Rb4Bi3SbF16 [P1] by a switching path (energies and Berry phases in PBEsol) => ideal switching field 17.4 MV/cm